First-principles data

Formula & Symmetry & Functional & Result \\
\hline
RaNiBr$_{6}$ & R-3m, No. 166 & PET-MAD-S 1.6 (machine-learned potential) & conventional cell volume (hexagonal axes, Z = 3) 735.0 Å³; volume per atom 30.62 Å³ \\
MnCo$_{2}$Al$_{2}$Ga$_{2}$ & P-4m2, No. 115 & PET-OMat-S (machine-learned potential) & conventional cell volume (Z = 1) 93.92 Å³; volume per atom 13.42 Å³ \\
CdZn4Se4S & I-4 & r2SCAN+rVV10 & conventional cell volume 456.0 Å³; number of formula units Z 2; volume per atom 22.80 Å³ \\
KCaBiCl6 & P-31c & HSEsol & conventional cell volume 577.3 Å³; number of formula units Z 2 \\
ZrFeSb & F-43m & r²SCAN & conventional cell volume (Z = 4) 235.1 Å³ \\
Ag$_{2}$CdGeO$_{4}$ & Pmn2$_{1}$, No. 31 & HSE06+D3 & conventional cell volume (16 atoms) 234.4 Å³; volume per atom 14.65 Å³ \\
Ca3Zr2Nb2N8 & C2 & DFT-LDA & conventional cell volume 387.9 Å³; number of formula units Z 2; volume per atom 12.93 Å³ \\
Rb$_{2}$Na$_{3}$AlO$_{4}$ & C2, No. 5 & r²SCAN & conventional cell volume (Z = 2) 319.6 Å³ \\
Ca$_{3}$PBrCl$_{2}$ & P4/mmm, No. 123 & PET-MAD-S 1.6+D3(BJ) (machine-learned potential) & conventional cell volume 186.5 Å³; number of atoms in the cell 7 \\
Cu$_{2}$GeSe$_{3}$ (copper germanium selenide) & Cm, No. 8 & r²SCAN & conventional cell volume (24 atoms) 523.1 Å³ \\
RbInO & C2/m, No. 12 & r²SCAN & conventional cell volume 303.4 Å³; number of atoms in the cell 12; volume per atom 25.28 Å³ \\
Lu$_{2}$Si$_{2}$O$_{7}$ (lutetium disilicate) & Fd-3m, No. 227 & PET-MAD-S 1.6 (machine-learned potential) & conventional cell volume 855.5 Å³; number of atoms in the cell 88 \\